Calculations on a Nb3Te4(10-10)/HgCdTe2(100) [zincblende (110)] junction with r2SCAN+rVV10 (remark: this method failed a lab check: work of separation) yield a work of interfacial separation of 0.748 J/m2.